Within HSE06, MgCu2ZrTe4 (I-42m) is found to have a cell volume of 487.2 Å³ and a number of formula units Z of 2.

Cs<sub>2</sub>TcNCl<sub>5</sub> (I4mm) was studied in r2SCAN+rVV10, where its cell volume equals 511.2 Å³ and its number of atoms in the cell equals 18.

Within r2SCAN, MnGe<sub>4</sub> (Im-3m) (remark: doubtful) is found to have a cell volume of 188.0 Å³, a number of atoms in the cell of 10 and a volume per atom of 18.80 Å³.

Within PET-OMAD-S (machine-learned potential), vacancy-ordered double perovskite Rb<sub>2</sub>TeBr<sub>6</sub> (Fm-3m) is found to have a cell volume of 1237 Å³, a number of formula units Z of 4 and a volume per atom of 34.35 Å³.

PbSe (Cmcm) was studied in LDA, where its cell volume equals 216.5 Å³ and its number of formula units Z equals 4.

Within r2SCAN, InGa<sub>2</sub>PAs<sub>2</sub> (P3m1) is found to have a cell volume of 142.4 Å³, a number of formula units Z of 1 and a volume per atom of 23.74 Å³.

NaInO<sub>2</sub> (R-3m) was studied in r2SCAN+rVV10, where its cell volume (hexagonal axes, Z = 3) equals 146.3 Å³ and its volume per atom equals 12.19 Å³.

Within r2SCAN+rVV10, RhTaMoO<sub>7</sub> (P2<sub>1</sub>) is found to have a cell volume of 225.4 Å³ and a number of atoms in the cell of 20.

Within PET-OMAD-S (machine-learned potential), CdZnSe2 (P-4m2) is found to have a cell volume (4 atoms) of 100.5 Å³.

Within r2SCAN+D4, CN<sub>2</sub>S<sub>2</sub>F<sub>2</sub> (Fmm2) is found to have a cell volume (28 atoms) of 437.1 Å³ and a volume per atom of 15.61 Å³.

Within HSE06, La<sub>2</sub>ZnGe (Fm-3m) is found to have a cell volume (16 atoms) of 421.2 Å³.

Within r2SCAN, TiRh6Ir (Fm-3m) is found to have a cell volume of 443.8 Å³ and a number of atoms in the cell of 32.